DFT results

r2SCAN+U+rVV10 run on BaMnIn2I6 (barium manganese indium iodide) (R3) finished: number of electrons in occupied 5p states per In atom = 1.0, number of electrons in occupied 5p states per I atom = 5.5, occupied I 5p band centre relative to the VBM = -1.97 eV
DFT-r2SCAN run on Ge2 N1 Sr6 (P2_1/c) finished: number of electrons in occupied 4s states per Ge atom = 1.7, EF-referenced center of mass of the occupied Ge 4s partial DOS = -7.16 eV, number of electrons in occupied 4p states per Ge atom = 4.3, EF-referenced center of mass of the occupied Ge 4p partial DOS = -0.82 eV, number of electrons in occupied 2p states per N atom = 4.9, EF-referenced center of mass of the occupied N 2p partial DOS = -1.83 eV
r2SCAN+rVV10 run on As2 Mn1 Te4 (C2/m) finished: number of electrons in occupied 3d states per Mn atom = 5.4, occupied Mn 3d band centre relative to the VBM = -3.30 eV, number of electrons in occupied 4s states per As atom = 1.9, occupied As 4s band centre relative to the VBM = -10.85 eV, number of electrons in occupied 4p states per As atom = 3.0, occupied As 4p band centre relative to the VBM = -4.10 eV
r2SCAN+U run on GdNi2O4 (gadolinium nickel oxide) (Fd-3m) finished: number of electrons in occupied 2p states per O atom = 5.0, EF-referenced center of mass of the occupied O 2p partial DOS = -3.16 eV
DFT-r2SCAN run on V-Ru-Ga compound V2RuGa (Immm) finished: number of electrons in occupied 4p states per Ga atom = 2.5, EF-referenced center of mass of the occupied Ga 4p partial DOS = -3.45 eV
DFT-r2SCAN run on V-Cr-Pd compound VCrPd6 (P4/mmm) finished: number of electrons in occupied 3d states per V atom = 3.7, EF-referenced center of mass of the occupied V 3d partial DOS = -1.97 eV, number of electrons in occupied 3d states per Cr atom = 4.8, EF-referenced center of mass of the occupied Cr 3d partial DOS = -1.69 eV, number of electrons in occupied 4d states per Pd atom = 9.3, EF-referenced center of mass of the occupied Pd 4d partial DOS = -2.95 eV
DFT-r2SCAN run on Ba-Au-Zn-In compound Ba3Au4Zn2In2 (P-3m1) finished: number of electrons in occupied 5p states per Ba atom = 6.0, EF-referenced center of mass of the occupied Ba 5p partial DOS = -13.98 eV, number of electrons in occupied 5d states per Au atom = 9.8, EF-referenced center of mass of the occupied Au 5d partial DOS = -4.73 eV, number of electrons in occupied 3d states per Zn atom = 10, EF-referenced center of mass of the occupied Zn 3d partial DOS = -7.57 eV
DFT-r2SCAN run on lanthanum copper oxyselenide (P4/nmm) finished: number of electrons in occupied 5d states per La atom = 1.3, occupied La 5d band centre relative to the VBM = -4.03 eV, number of electrons in occupied 4f states per La atom = 0.2, occupied La 4f band centre relative to the VBM = -3.06 eV, number of electrons in occupied 3d states per Cu atom = 9.8, occupied Cu 3d band centre relative to the VBM = -2.09 eV
DFT-r2SCAN run on Y-Ga-Sn compound Y3Ga2Sn2 (Immm) finished: number of electrons in occupied 5s states per Sn atom = 1.2, EF-referenced center of mass of the occupied Sn 5s partial DOS = -7.88 eV, number of electrons in occupied 5p states per Sn atom = 2.9, EF-referenced center of mass of the occupied Sn 5p partial DOS = -2.65 eV
DFT-r2SCAN run on Ta3SbS8 (P63mc) finished: number of electrons in occupied 5d states per Ta atom = 3.7, number of electrons in occupied 5s states per Sb atom = 1.8, EF-referenced center of mass of the occupied Sb 5s partial DOS = -9.04 eV, number of electrons in occupied 5p states per Sb atom = 2.3, number of electrons in occupied 3p states per S atom = 4.5, EF-referenced center of mass of the occupied S 3p partial DOS = -3.80 eV
DFT-r2SCAN run on B2 Pb1 S4 (Cccm) finished: number of electrons in occupied 6s states per Pb atom = 2.0, occupied Pb 6s band centre relative to the VBM = -7.09 eV, number of electrons in occupied 6p states per Pb atom = 1.4, number of electrons in occupied 2p states per B atom = 2.3, number of electrons in occupied 3p states per S atom = 4.4, occupied S 3p band centre relative to the VBM = -2.96 eV
DFT-r2SCAN run on Am5CmN6 (C2/m) finished: Cm 5f electron count per atom (filled states) = 7.0, band center ε_5f − EF of occupied Cm states = -2.70 eV, number of electrons in occupied 2p states per N atom = 3.8, EF-referenced center of mass of the occupied N 2p partial DOS = -2.71 eV
DFT-r2SCAN run on Mg4In5Al (P4/m) finished: number of electrons in occupied 5s states per In atom = 1.4, EF-referenced center of mass of the occupied In 5s partial DOS = -5.21 eV, number of electrons in occupied 5p states per In atom = 2.4, EF-referenced center of mass of the occupied In 5p partial DOS = -3.28 eV, number of electrons in occupied 3p states per Al atom = 2.7, EF-referenced center of mass of the occupied Al 3p partial DOS = -3.06 eV
r2SCAN+rVV10 run on Br2 I1 K7 O2 (I4/mmm) finished: number of electrons in occupied 3p states per K atom = 6.0, occupied K 3p band centre relative to the VBM = -14.13 eV, number of electrons in occupied 2p states per O atom = 5.4, occupied O 2p band centre relative to the VBM = -0.50 eV, number of electrons in occupied 5p states per I atom = 5.6, occupied I 5p band centre relative to the VBM = -3.83 eV
DFT-r2SCAN run on La2Pt4Al3Ge (lanthanum platinum aluminum germanide) (P-4m2) finished: number of electrons in occupied 5d states per La atom = 2.1, EF-referenced center of mass of the occupied La 5d partial DOS = -2.74 eV, number of electrons in occupied 4f states per La atom = 0.2, EF-referenced center of mass of the occupied La 4f partial DOS = -2.14 eV, number of electrons in occupied 5d states per Pt atom = 9.0, EF-referenced center of mass of the occupied Pt 5d partial DOS = -3.82 eV
DFT-r2SCAN run on CsRb2Al3F12 (R-3m) finished: number of electrons in occupied 5p states per Cs atom = 5.9, occupied Cs 5p band centre relative to the VBM = -3.84 eV, number of electrons in occupied 4p states per Rb atom = 6.0, occupied Rb 4p band centre relative to the VBM = -7.32 eV, number of electrons in occupied 3p states per Al atom = 0.5, occupied Al 3p band centre relative to the VBM = -3.67 eV
DFT-r2SCAN run on Cd1 F3 H1 (P2_1/c) finished: number of electrons in occupied 4d states per Cd atom = 10, occupied Cd 4d band centre relative to the VBM = -4.45 eV, number of electrons in occupied 1s states per H atom = 0.3, occupied H 1s band centre relative to the VBM = -5.79 eV, number of electrons in occupied 2p states per F atom = 5.7, occupied F 2p band centre relative to the VBM = -1.77 eV
DFT-r2SCAN run on Zr-Rh-Pt compound Zr7Rh2Pt2 (Imm2) finished: number of electrons in occupied 4d states per Zr atom = 3.0, EF-referenced center of mass of the occupied Zr 4d partial DOS = -2.07 eV, number of electrons in occupied 4d states per Rh atom = 8.3, EF-referenced center of mass of the occupied Rh 4d partial DOS = -3.28 eV, number of electrons in occupied 5d states per Pt atom = 8.8, EF-referenced center of mass of the occupied Pt 5d partial DOS = -4.19 eV
DFT-r2SCAN run on Y-Cu-Zn compound YCu8Zn3 (P3m1) finished: number of electrons in occupied 4d states per Y atom = 2.6, EF-referenced center of mass of the occupied Y 4d partial DOS = -2.89 eV, number of electrons in occupied 3d states per Cu atom = 9.8, EF-referenced center of mass of the occupied Cu 3d partial DOS = -3.31 eV, number of electrons in occupied 3d states per Zn atom = 10, EF-referenced center of mass of the occupied Zn 3d partial DOS = -7.51 eV
DFT-r2SCAN run on Mn-Co compound MnCo5 (P4/mmm) finished: number of electrons in occupied 3d states per Mn atom = 5.8, EF-referenced center of mass of the occupied Mn 3d partial DOS = -2.27 eV, number of electrons in occupied 3d states per Co atom = 7.7, EF-referenced center of mass of the occupied Co 3d partial DOS = -3.09 eV
DFT-r2SCAN run on NbAgZn2 (P4/mmm) finished: number of electrons in occupied 4d states per Nb atom = 4.8, EF-referenced center of mass of the occupied Nb 4d partial DOS = -1.99 eV, number of electrons in occupied 4d states per Ag atom = 9.9, EF-referenced center of mass of the occupied Ag 4d partial DOS = -5.26 eV, number of electrons in occupied 3d states per Zn atom = 10, EF-referenced center of mass of the occupied Zn 3d partial DOS = -7.52 eV
r2SCAN+rVV10 run on Bi1 F7 Xe1 (P2_1/c) finished: number of electrons in occupied 2p states per F atom = 5.5, occupied F 2p band centre relative to the VBM = -2.07 eV
DFT-r2SCAN run on F1 K2 O3 Ta1 (I4mm) finished: number of electrons in occupied 2p states per F atom = 5.7, occupied F 2p band centre relative to the VBM = -3.56 eV
r2SCAN+rVV10 run on Ba-Sr-Pd-In compound BaSrPdIn (R3m) finished: number of electrons in occupied 5p states per In atom = 2.7, EF-referenced center of mass of the occupied In 5p partial DOS = -1.72 eV
DFT-r2SCAN run on Sc6InSi2 (Immm) finished: number of electrons in occupied 3p states per Si atom = 3.3, EF-referenced center of mass of the occupied Si 3p partial DOS = -2.86 eV
DFT-r2SCAN run on Sc2Mg2Pd3 (R-3m) finished: number of electrons in occupied 3d states per Sc atom = 1.8, EF-referenced center of mass of the occupied Sc 3d partial DOS = -2.27 eV, number of electrons in occupied 4d states per Pd atom = 9.4, EF-referenced center of mass of the occupied Pd 4d partial DOS = -3.56 eV
DFT-r2SCAN run on Yb-Cu-Al compound YbCu4Al8 (I4/mmm) finished: number of electrons in occupied 3p states per Al atom = 2.3, EF-referenced center of mass of the occupied Al 3p partial DOS = -4.33 eV
r2SCAN+U run on AcNiOsO6 (P312) finished: number of electrons in occupied 3d states per Ni atom = 8.2, occupied Ni 3d band centre relative to the VBM = -3.24 eV, number of electrons in occupied 6d states per Ac atom = 0.9, occupied Ac 6d band centre relative to the VBM = -4.33 eV, number of electrons in occupied 5f states per Ac atom = 0.4, occupied Ac 5f band centre relative to the VBM = -3.71 eV
DFT-r2SCAN run on VW3Cr2B4 (vanadium tungsten chromium boride) (Amm2) finished: number of electrons in occupied 2p states per B atom = 2.6, EF-referenced center of mass of the occupied B 2p partial DOS = -5.02 eV
DFT-r2SCAN run on LiYMg2S4 (lithium yttrium magnesium sulfide) (P2/m) finished: number of electrons in occupied 4d states per Y atom = 1.8, number of electrons in occupied 3p states per S atom = 5.2, occupied S 3p band centre relative to the VBM = -1.99 eV
DFT-r2SCAN run on Sc-Al-Sn compound ScAlSn (Cmcm) finished: number of electrons in occupied 5p states per Sn atom = 3.0, EF-referenced center of mass of the occupied Sn 5p partial DOS = -2.88 eV
r2SCAN+rVV10 run on TaWSe4 (P-6m2) finished: number of electrons in occupied 5d states per Ta atom = 3.9, number of electrons in occupied 5d states per W atom = 5.0, EF-referenced center of mass of the occupied W 5d partial DOS = -3.02 eV, number of electrons in occupied 4p states per Se atom = 4.3, EF-referenced center of mass of the occupied Se 4p partial DOS = -3.36 eV